RPBE gives the (011) face of La₂Ni₂Al intermetallic in Immm an adsorption energy of whole N2 in RPBE of -1.10 eV.
RPBE predicts that the (010) face of Lu₃Ru₂In intermetallic in Cmcm has an adsorption energy of whole N2 in RPBE of -0.69 eV.